First-principles data

According to hybrid DFT (HSE06), a substitutional Si impurity at the Al site paired with a substitutional C impurity at the O site in alpha-Al2O3 (remark: C_O–Si_Al(+5) has rearranged away from the named sites; C_O–Si_Al(+5) may not be converged; the host may rearrange around C_O–Si_Al(+5)) has a (5+/3+) charge transition level above the VBM of 1.52 eV and a (5+/3+) charge transition level below the CBM of 6.59 eV. At the hybrid DFT (HSE06) level, a Na interstitial defect in amorphous Y0.4O0.6 (site average) (remark: this method failed its lab check; a learned potential made the glass; the carrier often lies away from the defect) shows a (1+/0) charge transition level above the VBM of 4.65 eV and a (1+/0) charge transition level below the CBM of 0.54 eV.